Computed values

Y6Mg5Sn (space group Cmmm) by r2SCAN -> shear modulus 29.3 GPa, Young's modulus (Y) 73.2 GPa, Poisson's ratio (μ) 0.25, theoretical density 3.94 g/cm³, bulk modulus (K) 48.5 GPa, universal anisotropy index (5G_V/G_R + K_V/K_R − 6) 2.5
CsYPuI6 (space group P312) by r2SCAN+rVV10 -> spacing between the uppermost valence band and the next one of like spin 0.00 eV